{"formula": "LaNiCuGa2", "sg": "P4/nmm, No. 129", "xc": "r2SCAN", "La 5d orbital occupancy per atom": 2.2, "mean energy of the filled lanthanum 5d states measured from the Fermi level [eV]": -2.52, "La 4f orbital occupancy per atom": 0.2, "mean energy of the filled lanthanum 4f states measured from the Fermi level [eV]": -1.70, "Ni 3d orbital occupancy per atom": 8.9, "mean energy of the filled nickel 3d states measured from the Fermi level [eV]": -1.86}
{"formula": "Hf3Se2", "sg": "I4/mmm, No. 139", "case": "+1.5% [110] uniaxial strain", "xc": "optB88-vdW", "DOS within ~0.2 eV of E_F [states/eV per atom]": 0.331}
{"formula": "Sc2VO5", "sg": "P1", "xc": "r²SCAN+U", "root-mean-square displacement of oxygen atoms along a at 298 K [angstrom]": 0.079, "root-mean-square displacement of oxygen atoms along b at 298 K [angstrom]": 0.080, "O c-axis RMS displacement at 298 K [angstrom]": 0.077}
{"formula": "MnPO4", "sg": "C2/c", "xc": "r²SCAN+U", "hole effective density of states (Nv) at 300 K [cm⁻³]": 1.1e+20, "VB1–VB2 splitting in the spin channel of the VBM [eV]": 0.05, "magnitude of the VBM offset between spin channels [eV]": 0.56}
{"formula": "HgZn3S3Se", "sg": "R3m, No. 160", "xc": "r2SCAN", "remark": "doubtful", "average κ_L at 300 K [W m⁻¹ K⁻¹]": 3.642, "κ_L (⊥ c, 300 K) [W m⁻¹ K⁻¹]": 3.487, "average lattice thermal conductivity of the isotopically pure crystal at 300 K [W m⁻¹ K⁻¹]": 3.748}
{"formula": "Fe3Ga2Si3", "sg": "P-1", "xc": "r2SCAN", "Bader volume averaged over Fe sites [Å^3]": 11.7, "Bader volume averaged over Ga sites [Å^3]": 12.4, "Bader volume averaged over Si sites [Å^3]": 12.5}
{"formula": "skutterudite CeFe4P12", "case": "at the r2SCAN geometry", "experiment": "band gap = 0.1 eV (filled skutterudite, NMR)", "xc": "PBE0", "theoretical VBM–CBM gap [eV]": 1.84}
{"formula": "BiPS4", "sg": "Ibca, No. 73", "case": "Zr-on-Bi substitution, crystallographic site 8e, x/a = 0, y/b = 0.25, z/c = 0.11", "xc": "r²SCAN+rVV10 with HSE06 band edges", "remark": "further charges may be stable", "number of unpaired electrons in the +1 charge state": 0.00, "number of unpaired electrons in the 0 charge state": 1}
{"formula": "RbCuO2", "sg": "Cmcm, No. 63", "xc": "r2SCAN", "average partial charge on rubidium by Bader partitioning [e]": 0.86, "average partial charge on copper by Bader partitioning [e]": 1.22, "average partial charge on oxygen by Bader partitioning [e]": -1.04}
{"formula": "V3AsN", "sg": "Cmcm, No. 63", "case": "N vacancy migration, path: the easiest", "xc": "r²SCAN on a learned potential's paths", "E_mig [eV]": 2.19}
{"formula": "CaGe(PO4)2", "sg": "C2/m", "xc": "r2SCAN", "formation energy per atom [eV/atom]": -2.52}
{"formula": "La2SiO5", "sg": "C2/c", "case": "interstitial H, in the growth that favours it most", "xc": "r²SCAN with HSE06 band edges", "defect formation energy at the valence band maximum (q = +1) [eV]": -2.48, "defect formation energy at the valence band maximum (q = -1) [eV]": 5.55}
{"formula": "PtCrRhO6", "sg": "P-31c", "xc": "r2SCAN", "logarithmic volume derivative of the magnetic moment": 0.89, "bulk modulus −V(∂P/∂V) [GPa]": 236}
{"formula": "Sr3Fe2NbO9", "sg": "P-3m1, No. 164", "xc": "r²SCAN+U", "K_0 [GPa]": 169}
{"formula": "chalcopyrite ZnSiAs2", "case": "Fe-on-Si substitution, sublattice concentration 1/8", "experiment": "undoped ZnSiAs2 (chalcopyrite, I-42d): band gap = 1.7 eV (298 K)", "xc": "CAM-B3LYP", "remark": "doubtful: the run may have ended in a false, metastable or unconverged electronic or spin state", "theoretical maximum bandgap in the neighbourhood of the Fermi energy [eV]": 0.909, "theoretical ε(lowest unoccupied) − ε(highest occupied) [eV]": 0.000}
{"formula": "ZrNbRe2", "sg": "P4/mmm, No. 123", "case": "shear strain of +1.12% between the [100] and [001] directions", "xc": "PBEsol", "lowest optical phonon frequency at Γ (imaginary shown as negative) [1/cm]": 126.3}